DFT results

DFT (PBE) gives FeCo<sub>2</sub>Pt<sub>2</sub> in No. 139 a volume of the conventional unit cell of 131.1 Å³ and a number of formula units Z of 2.
DFT (r2SCAN) gives NaVH<sub>4</sub> in No. 11 a volume of the conventional unit cell of 95.64 Å³ and a number of formula units Z of 2.
DFT (PBEsol) gives Te in P4/mmm a volume of the conventional unit cell (1 atom) of 30.99 Å³.
DFT (PBEsol) gives Fe2Co2Pd5Au3 in Cm a volume of the conventional unit cell (24 atoms) of 340.0 Å³.